DFT results

tetragonal PdAg2Au (I4/mmm, No. 139) by DFT-r2SCAN → electrons per atom (filled shells, Pd 4d) 9.5, band centre from the Fermi level (filled shells, Pd 4d) -2.07 eV, electrons per atom (filled shells, Ag 4d) 9.9, band centre from the Fermi level (filled shells, Ag 4d) -4.46 eV, electrons per atom (filled shells, Au 5d) 9.8, band centre from the Fermi level (filled shells, Au 5d) -4.15 eV